{"compound": "FeGa2SeS3", "space_group": "No. 1", "method": "r²SCAN shifted to the HSE06 gap", "absorption threshold for vertical transitions at α = 1 μm⁻¹ [eV]": 3.02, "calculated blueshift of the absorption onset from the bandgap [eV]": 0.23, "absorption threshold for vertical transitions at α = 10 μm⁻¹ [eV]": 4.33, "linear absorption coefficient (direct transitions, 589 nm) [per μm]": 0.00, "photovoltaic efficiency limit of a 0.5 μm film from direct optical transitions [%]": 3.6}
{"compound": "Dy2O2(SO4)", "space_group": "No. 15", "method": "r²SCAN shifted to the HSE06 gap", "remark": "4f levels left out", "absorption threshold for vertical transitions at α = 1 μm⁻¹ [eV]": 7.20, "calculated blueshift of the absorption onset from the bandgap [eV]": 0.11, "absorption threshold for vertical transitions at α = 10 μm⁻¹ [eV]": 7.46, "linear absorption coefficient (direct transitions, 589 nm) [per μm]": 0.00, "photovoltaic efficiency limit of a 0.5 μm film from direct optical transitions [%]": 0.0}
{"compound": "Ba2MnNbO6", "space_group": "No. 62", "method": "r²SCAN+U shifted to the HSE06 gap", "absorption threshold for vertical transitions at α = 1 μm⁻¹ [eV]": 3.03, "calculated blueshift of the absorption onset from the bandgap [eV]": 0.29, "absorption threshold for vertical transitions at α = 10 μm⁻¹ [eV]": 3.16, "linear absorption coefficient (direct transitions, 589 nm) [per μm]": 0.00, "photovoltaic efficiency limit of a 0.5 μm film from direct optical transitions [%]": 3.8}
{"compound": "CrMoF5", "space_group": "P21/c", "method": "r²SCAN+U shifted to the HSE06 gap", "absorption threshold for vertical transitions at α = 1 μm⁻¹ [eV]": 4.10, "calculated blueshift of the absorption onset from the bandgap [eV]": 0.13, "absorption threshold for vertical transitions at α = 10 μm⁻¹ [eV]": 5.06, "linear absorption coefficient (direct transitions, 589 nm) [per μm]": 0.00, "photovoltaic efficiency limit of a 0.5 μm film from direct optical transitions [%]": 0.0}
{"compound": "K2CaZn2O4", "space_group": "No. 12", "method": "r²SCAN shifted to the HSE06 gap", "absorption threshold for vertical transitions at α = 1 μm⁻¹ [eV]": 3.57, "calculated blueshift of the absorption onset from the bandgap [eV]": 0.06, "absorption threshold for vertical transitions at α = 10 μm⁻¹ [eV]": 4.54, "linear absorption coefficient (direct transitions, 589 nm) [per μm]": 0.00, "photovoltaic efficiency limit of a 0.5 μm film from direct optical transitions [%]": 1.0}
{"compound": "C16H16BClFeO3", "space_group": "P-1", "method": "r²SCAN+rVV10 shifted to the HSE06 gap", "absorption threshold for vertical transitions at α = 1 μm⁻¹ [eV]": 5.03, "calculated blueshift of the absorption onset from the bandgap [eV]": 0.02, "absorption threshold for vertical transitions at α = 10 μm⁻¹ [eV]": 5.26, "linear absorption coefficient (direct transitions, 589 nm) [per μm]": 0.00, "photovoltaic efficiency limit of a 0.5 μm film from direct optical transitions [%]": 0.0}
{"compound": "KSrI2Br", "space_group": "No. 63", "method": "r²SCAN+rVV10 shifted to the HSE06 gap", "absorption threshold for vertical transitions at α = 1 μm⁻¹ [eV]": 5.24, "calculated blueshift of the absorption onset from the bandgap [eV]": 0.47, "absorption threshold for vertical transitions at α = 10 μm⁻¹ [eV]": 5.50, "linear absorption coefficient (direct transitions, 589 nm) [per μm]": 0.00, "photovoltaic efficiency limit of a 0.5 μm film from direct optical transitions [%]": 0.0}
{"compound": "C8H9NO3", "space_group": "No. 4", "method": "r²SCAN+rVV10 shifted to the HSE06 gap", "absorption threshold for vertical transitions at α = 1 μm⁻¹ [eV]": 3.40, "calculated blueshift of the absorption onset from the bandgap [eV]": 0.00, "absorption threshold for vertical transitions at α = 10 μm⁻¹ [eV]": 3.62, "linear absorption coefficient (direct transitions, 589 nm) [per μm]": 0.00, "photovoltaic efficiency limit of a 0.5 μm film from direct optical transitions [%]": 1.7}
{"compound": "Tl2Ni(SO4)2·6H2O", "space_group": "P21/c", "method": "r²SCAN+U shifted to the HSE06 gap", "absorption threshold for vertical transitions at α = 1 μm⁻¹ [eV]": 5.99, "calculated blueshift of the absorption onset from the bandgap [eV]": 0.10, "absorption threshold for vertical transitions at α = 10 μm⁻¹ [eV]": 6.73, "linear absorption coefficient (direct transitions, 589 nm) [per μm]": 0.00, "photovoltaic efficiency limit of a 0.5 μm film from direct optical transitions [%]": 0.0}
{"compound": "Rb2GeOSe2", "space_group": "P-1", "method": "r²SCAN+rVV10 shifted to the HSE06 gap", "absorption threshold for vertical transitions at α = 1 μm⁻¹ [eV]": 3.59, "calculated blueshift of the absorption onset from the bandgap [eV]": 0.30, "absorption threshold for vertical transitions at α = 10 μm⁻¹ [eV]": 4.07, "linear absorption coefficient (direct transitions, 589 nm) [per μm]": 0.00, "photovoltaic efficiency limit of a 0.5 μm film from direct optical transitions [%]": 0.9}
{"compound": "Bi2MnF12", "space_group": "No. 1", "method": "r²SCAN+U shifted to the HSE06 gap", "absorption threshold for vertical transitions at α = 1 μm⁻¹ [eV]": 2.98, "calculated blueshift of the absorption onset from the bandgap [eV]": 0.09, "absorption threshold for vertical transitions at α = 10 μm⁻¹ [eV]": 3.03, "linear absorption coefficient (direct transitions, 589 nm) [per μm]": 0.00, "photovoltaic efficiency limit of a 0.5 μm film from direct optical transitions [%]": 4.6}
{"compound": "C2H6N4O", "space_group": "No. 14", "method": "r²SCAN+rVV10 shifted to the HSE06 gap", "absorption threshold for vertical transitions at α = 1 μm⁻¹ [eV]": 6.17, "calculated blueshift of the absorption onset from the bandgap [eV]": 0.12, "absorption threshold for vertical transitions at α = 10 μm⁻¹ [eV]": 6.26, "linear absorption coefficient (direct transitions, 589 nm) [per μm]": 0.00, "photovoltaic efficiency limit of a 0.5 μm film from direct optical transitions [%]": 0.0}
{"compound": "C18H12N2S2", "space_group": "No. 5", "method": "r²SCAN+rVV10 shifted to the HSE06 gap", "absorption threshold for vertical transitions at α = 1 μm⁻¹ [eV]": 3.95, "calculated blueshift of the absorption onset from the bandgap [eV]": 0.03, "absorption threshold for vertical transitions at α = 10 μm⁻¹ [eV]": 4.14, "linear absorption coefficient (direct transitions, 589 nm) [per μm]": 0.00, "photovoltaic efficiency limit of a 0.5 μm film from direct optical transitions [%]": 0.0}
{"compound": "C8H5F3O2", "space_group": "No. 14", "method": "r²SCAN+rVV10 shifted to the HSE06 gap", "absorption threshold for vertical transitions at α = 1 μm⁻¹ [eV]": 4.53, "calculated blueshift of the absorption onset from the bandgap [eV]": 0.08, "absorption threshold for vertical transitions at α = 10 μm⁻¹ [eV]": 4.53, "linear absorption coefficient (direct transitions, 589 nm) [per μm]": 0.00, "photovoltaic efficiency limit of a 0.5 μm film from direct optical transitions [%]": 0.0}
{"compound": "AgMgF4", "space_group": "P21/c", "method": "r²SCAN shifted to the HSE06 gap", "absorption threshold for vertical transitions at α = 1 μm⁻¹ [eV]": 2.84, "calculated blueshift of the absorption onset from the bandgap [eV]": 0.01, "absorption threshold for vertical transitions at α = 10 μm⁻¹ [eV]": 3.04, "linear absorption coefficient (direct transitions, 589 nm) [per μm]": 0.00, "photovoltaic efficiency limit of a 0.5 μm film from direct optical transitions [%]": 6.2}
{"compound": "CdZnGa4S8", "space_group": "P-4", "method": "r²SCAN shifted to the HSE06 gap", "absorption threshold for vertical transitions at α = 1 μm⁻¹ [eV]": 3.42, "calculated blueshift of the absorption onset from the bandgap [eV]": 0.02, "absorption threshold for vertical transitions at α = 10 μm⁻¹ [eV]": 4.25, "linear absorption coefficient (direct transitions, 589 nm) [per μm]": 0.00, "photovoltaic efficiency limit of a 0.5 μm film from direct optical transitions [%]": 1.5}